At the band alignment in G0W0 (on r²SCAN's bands) level, the (001) surface plane of scheelite-type ZnCaF₄ shows a surface ionisation potential of the most stable crystal face from one-shot GW of 11.78 eV and a surface one-shot GW electron affinity at the most stable facet of 1.79 eV.